{"formula": "Co13Ga3", "sg": "Amm2", "case": "single mercury impurity atom", "xc": "r²SCAN", "heat of solution of Hg [eV]": 1.73, "heat of solution of Hg at saturation [eV]": 1.73, "change of volume by one atom of Hg [Å³]": 10.6}